Crystal  Space group  Case  Method  Median free path (heat carriers) [nm]  Median speed (heat carriers) [km/s]  Median lifetime (heat carriers) [ps]
ZnInGaSe4  I-4, No. 82  at 600 K  r2SCAN+rVV10  38  1.9  18
YZnPO  R-3m, No. 166  at 600 K  DFT-r2SCAN  30  3.2  8.5
BaSr(CO3)2  C2/c, No. 15  at 300 K  DFT-r2SCAN  14  2.4  4.6
Cs2Pd3Te4  Fmmm  at 300 K  r2SCAN+rVV10  15  1.3  10
rucklidgeite (PbBi2Te4)  -  at 300 K  r2SCAN+rVV10  20  1.2  18
Pt2VS6  P-1, No. 2  at 300 K  r2SCAN+rVV10  28  2.2  11
LaScS3  Pnma  at 600 K  DFT-r2SCAN  6.1  2.5  2.4
GaSiAsS  P3m1, No. 156  at 600 K  r2SCAN+rVV10  54  2.6  18
rock-salt InN  Fm-3m  at 300 K  DFT-r2SCAN  57  3.7  14
Al2Se3  Cc  at 300 K  r2SCAN+rVV10  89  2.2  34
Si5O(PO4)6  R-3, No. 148  at 600 K  DFT-r2SCAN  37  4.6  6.5
α-Si3N4  -  at 600 K  DFT-r2SCAN  230  6.3  32